Computed values

compound, symmetry, method, result
Sr2YZrO6, P21/c, DFT-r2SCAN, u_rms(Zr) along a at 298 K 0.085 Å; rms displacement of Zr along the b axis at 298 K 0.081 Å; rms vibrational amplitude of zirconium in the c direction at 298 K 0.085 Å; u_rms(O) along a at 298 K 0.102 Å; rms displacement of O along the b axis at 298 K 0.105 Å; rms vibrational amplitude of oxygen in the c direction at 298 K 0.111 Å
CuAuIn2Te4, I-42m, r2SCAN+rVV10, rms vibrational amplitude of copper in the c direction at 298 K 0.157 Å; √⟨u_⊥c²⟩ of Cu at 298 K 0.145 Å; rms vibrational amplitude of gold in the c direction at 298 K 0.254 Å; √⟨u_⊥c²⟩ of Au at 298 K 0.178 Å; rms vibrational amplitude of indium in the c direction at 298 K 0.127 Å; √⟨u_⊥c²⟩ of In at 298 K 0.127 Å
CaHfWO6, P-31c, DFT-r2SCAN, rms vibrational amplitude of calcium in the c direction at 298 K 0.079 Å; √⟨u_⊥c²⟩ of Ca at 298 K 0.094 Å; rms vibrational amplitude of hafnium in the c direction at 298 K 0.107 Å; √⟨u_⊥c²⟩ of Hf at 298 K 0.070 Å; rms vibrational amplitude of tungsten in the c direction at 298 K 0.086 Å; √⟨u_⊥c²⟩ of W at 298 K 0.066 Å
titanium dibromide (TiBr2), P-3m1, r2SCAN+U+rVV10, rms vibrational amplitude of titanium in the c direction at 298 K 0.136 Å; √⟨u_⊥c²⟩ of Ti at 298 K 0.112 Å; rms vibrational amplitude of bromine in the c direction at 298 K 0.123 Å; √⟨u_⊥c²⟩ of Br at 298 K 0.121 Å
Ge2Se3, R-3m, r2SCAN+rVV10, rms vibrational amplitude of germanium in the c direction at 298 K 0.130 Å; √⟨u_⊥c²⟩ of Ge at 298 K 0.101 Å; rms vibrational amplitude of selenium in the c direction at 298 K 0.106 Å; √⟨u_⊥c²⟩ of Se at 298 K 0.096 Å
WNiP2, P63/mmc, DFT-r2SCAN, rms vibrational amplitude of tungsten in the c direction at 298 K 0.047 Å; √⟨u_⊥c²⟩ of W at 298 K 0.057 Å; rms vibrational amplitude of nickel in the c direction at 298 K 0.062 Å; √⟨u_⊥c²⟩ of Ni at 298 K 0.074 Å; rms vibrational amplitude of phosphorus in the c direction at 298 K 0.066 Å; √⟨u_⊥c²⟩ of P at 298 K 0.058 Å
gadolinium oxytelluride (Gd2O2Te), I4/mmm, DFT-r2SCAN, rms vibrational amplitude of gadolinium in the c direction at 298 K 0.079 Å; √⟨u_⊥c²⟩ of Gd at 298 K 0.073 Å; rms vibrational amplitude of oxygen in the c direction at 298 K 0.093 Å; √⟨u_⊥c²⟩ of O at 298 K 0.075 Å; rms vibrational amplitude of tellurium in the c direction at 298 K 0.094 Å; √⟨u_⊥c²⟩ of Te at 298 K 0.118 Å
MnSbSe2Br, Pnma, r2SCAN+rVV10, u_rms(Mn) along a at 298 K 0.119 Å; rms displacement of Mn along the b axis at 298 K 0.127 Å; rms vibrational amplitude of manganese in the c direction at 298 K 0.129 Å; u_rms(Sb) along a at 298 K 0.118 Å; rms displacement of Sb along the b axis at 298 K 0.114 Å; rms vibrational amplitude of antimony in the c direction at 298 K 0.130 Å
barium trisulfide (BaS3), Aea2, r2SCAN+rVV10, u_rms(Ba) along a at 298 K 0.160 Å; rms displacement of Ba along the b axis at 298 K 0.144 Å; rms vibrational amplitude of barium in the c direction at 298 K 0.138 Å; u_rms(S) along a at 298 K 0.165 Å; rms displacement of S along the b axis at 298 K 0.152 Å; rms vibrational amplitude of sulfur in the c direction at 298 K 0.150 Å
Ba3Hf2VO9, C2/m, r2SCAN+U, u_rms(V) along a at 298 K 0.058 Å; rms displacement of V along the b axis at 298 K 0.060 Å; rms vibrational amplitude of vanadium in the c direction at 298 K 0.060 Å; u_rms(O) along a at 298 K 0.081 Å; rms displacement of O along the b axis at 298 K 0.081 Å; rms vibrational amplitude of oxygen in the c direction at 298 K 0.081 Å
alpha2-trititanium aluminide, -, DFT-r2SCAN, rms vibrational amplitude of titanium in the c direction at 298 K 0.069 Å; √⟨u_⊥c²⟩ of Ti at 298 K 0.071 Å; rms vibrational amplitude of aluminum in the c direction at 298 K 0.072 Å; √⟨u_⊥c²⟩ of Al at 298 K 0.072 Å
CuGa5Se8, P-42m, DFT-r2SCAN, rms vibrational amplitude of copper in the c direction at 298 K 0.125 Å; √⟨u_⊥c²⟩ of Cu at 298 K 0.135 Å; rms vibrational amplitude of gallium in the c direction at 298 K 0.103 Å; √⟨u_⊥c²⟩ of Ga at 298 K 0.100 Å; rms vibrational amplitude of selenium in the c direction at 298 K 0.098 Å; √⟨u_⊥c²⟩ of Se at 298 K 0.101 Å
Ca7Mg2N6, C2/m, DFT-r2SCAN, u_rms(N) along a at 298 K 0.096 Å; rms displacement of N along the b axis at 298 K 0.098 Å; rms vibrational amplitude of nitrogen in the c direction at 298 K 0.099 Å
Sr2YMn3O8, P4/mmm, r2SCAN+U, rms vibrational amplitude of oxygen in the c direction at 298 K 0.101 Å; √⟨u_⊥c²⟩ of O at 298 K 0.083 Å